Calculated properties

Task: estimate the r²SCAN result for Be2SiS4 in I-42m.
Answer: cell volume (14 atoms) 239.1 Å³